According to r2SCAN, Gd2CuPtAl8Ge4 (No. 12) has a density of states within about 0.4 eV of the Fermi level of 0.179 states/eV per atom, a spin polarisation near the Fermi level of 10.46 % and a largest spin moment on one atom of 7.109 μB.

According to PBEsol, Ti2V3Mn (No. 166) (remark: without LO-TO splitting) has a highest zone-center phonon of 388 cm-1.

At the r2SCAN level, TiTaMn2 (No. 123) shows a volume of 13.7 Å³/atom.

At the r2SCAN level, Sc2SeO6 (No. 150) shows a formation energy of -2.44 eV/atom.

At the r2SCAN level, Ag3AuTe2 (I4132) shows a mean phonon frequency (Ag) of 66 cm-1, a mean phonon frequency (Au) of 66 cm-1 and a mean phonon frequency (Te) of 97 cm-1.

According to Tersoff (force field), SiGe (No. 186) (under biaxial strain of +1% in the (10-10) plane) has an energy relative to the unstrained cell of 2.442 meV/atom and a mean in-plane stress, positive in tension of 1.814 GPa.

According to r2SCAN, HfZrNi (Ima2) has an interband ε2 (0.5 eV) of 138, an interband ε2 (0.75 eV) of 91, an interband ε2 (1 eV) of 58, an interband ε2 (1.25 eV) of 45, an interband ε2 (1.5 eV) of 31 and an interband ε2 (2 eV) of 22.

According to r²SCAN+U, MnSnO4 (No. 109) has an energy above hull of 65 meV/atom, a density of 6.15 g/cm³ and a formation energy with spin-orbit coupling of -1.839 eV/atom.

At the HSE06 level, a H(i) center in SrCa2O3 (No. 164) shows a transition level above valence band (+1/-1) of 3.55 eV and a transition level below conduction band (+1/-1) of 1.45 eV.

At the r2SCAN level, chalcopyrite ZnGeSb2 (I-42d) shows a volume of 28.5 Å³/atom.

According to r2SCAN, the (110) facet of DyMnB4 (No. 55) (outermost layer DyB, subsurface B) has a work function of 3.77 eV.

According to HSE06, a Mg(Y) center in Y4Al2O9 (yttrium aluminium monoclinic) (No. 14) (Wyck. 4e, frac. coords [0.41, 0.63, 0.06]) has a transition level above valence band (+1/-1) of 1.04 eV and a transition level below conduction band (+1/-1) of 5.09 eV.

At the r²SCAN+rVV10 level, BaTeSe (No. 5) shows a distance to the next valence band of 0.19 eV.

At the r2SCAN level, TiNi3Ga2 (No. 164) shows an electrons per atom (filled shells, Ti 3d) of 2.9, a band centre from the Fermi level (filled shells, Ti 3d) of -2.65 eV, an electrons per atom (filled shells, Ni 3d) of 8.9, a band centre from the Fermi level (filled shells, Ni 3d) of -2.34 eV, an electrons per atom (filled shells, Ga 4s) of 1.2 and a band centre from the Fermi level (filled shells, Ga 4s) of -7.74 eV.

At the r2SCAN level, the (120) surface of PbAl2O4 (Ama2) (ending in half a plane of O over O and Al, from the bulk band edges) shows a surface electron affinity of 2.40 eV.

At the r²SCAN+U and HSE06 level, Bi2Fe2Ga2O9 (Pbam) (remark: has imaginary modes) shows an electronic permittivity of 4.49, a refractive index of 2.12, a birefringence of 0.033, a reflectance below the gap of 0.129, an electronic polarisability of 25.9 Å³ per formula unit and a highest polar longitudinal frequency of 880 cm-1.

According to HSE06 + spin-orbit coupling, free holes in Ag3WO3F3 (No. 146) has a Seebeck coefficient at 300 K (doping 1e+18 per cm³) of 708 μV/K, a Seebeck coefficient at 300 K (doping 1e+19 per cm³) of 510 μV/K, a Seebeck coefficient at 300 K (doping 1e+20 per cm³) of 312 μV/K and a Seebeck coefficient at 300 K (doping 1e+21 per cm³) of 131 μV/K.

According to r²SCAN+rVV10 with HSE06 band edges, a Vac(Zn) center in Cd4ZnTe5 (No. 160) has a transition level above valence band (+2/0) of 0.02 eV, a transition level below conduction band (+2/0) of 1.55 eV, a transition level above valence band (-1/-2) of 0.66 eV and a transition level below conduction band (-1/-2) of 0.92 eV.

According to r2SCAN, CuMoF6 (No. 148) has a density of states within about 0.2 eV of the Fermi level of 0.706 states/eV per atom, a spin polarisation near the Fermi level of 100 % and a largest spin moment on one atom of 1.349 μB.

According to r²SCAN+rVV10, TlCr2Te4 (No. 166) has a states at Fermi level with spin-orbit coupling of 0.27 per eV per atom.

According to r²SCAN+U, BaY2CoO5 (Pnma) has an energy above hull of 0.0 meV/atom and a density of 6.06 g/cm³.

According to r2SCAN, TlSb(SO4)2 (No. 147) has a hole mass (in the ab plane) of 14 m_e and a hole mass (along c) of 12 m_e.

At the PET-OMAD-S (machine-learned potential) level, SnSi3 (No. 63) shows an elastic Debye temperature of 363.5 K.

At the r2SCAN level, MnFe2PtN (No. 123) shows a plasma frequency of 3.56 eV, a rms Fermi velocity of 3.31 ×10⁵ m/s, a resistivity times mean free path of 15.2 ×10⁻¹⁶ Ω m², a lowest plasma frequency of 3.41 eV, a highest plasma frequency of 3.85 eV and a resistivity times mean free path along best axis of 13.8 ×10⁻¹⁶ Ω m².

According to r2SCAN, Fr2ThF7 (No. 15) has a mean Bader basin volume (Fr) of 38.6 Å³, a mean Bader basin volume (Th) of 16.2 Å³ and a mean Bader basin volume (F) of 15.4 Å³.

According to HSE06, InGaN2 (P3m1) has a formation energy of -0.16 eV/atom.

According to r²SCAN+rVV10, the iron (110)/single-layer molybdenum ditelluride contact has a unrelaxed work of separation of 1.46 J/m², a spacing of 2.46 Å, a work function of the contact of 5.00 eV and a change of vacuum level on adding the sheet of -0.670 eV.

At the r²SCAN+rVV10 with dielectric-dependent hybrid r²SCAN band edges level, the F-43m SiGe (110)/F-43m gallium phosphide (110) heterointerface (remark: not checked against measurements) shows a valence offset (film less substrate) of 0.95 eV.

According to r2SCAN, Rh in dilute solid solution in RhPd15B8 (No. 8) has a heat of solution of the dopant of -0.62 eV, a heat of solution of the dopant at saturation of 0.07 eV, a change of volume by one atom of the dopant of -1.1 Å³ and a binding energy of the dopant with a vacancy of -0.28 eV.

According to r²SCAN and r²SCAN+rVV10, BaSe3 (P-421m) has a refractive indices for light polarised (across c) of 2.711 and a refractive indices for light polarised (along c) of 2.654.

At the r2SCAN level, MgRuSi (No. 62) shows a states at the Fermi level of 0.36 per eV per atom.

At the r2SCAN level, Zn2GaAsO6 (No. 15) shows a field gradient Vzz (Zn) of -2.25 ×10²¹ V/m², a field gradient's asymmetry (Zn) of 0.48, a quadrupole coupling size (Zn) of 6.63 MHz, a highest NQR line (Zn) of 1.91 MHz, a field gradient Vzz (Ga) of 6.02 ×10²¹ V/m² and a field gradient's asymmetry (Ga) of 0.03.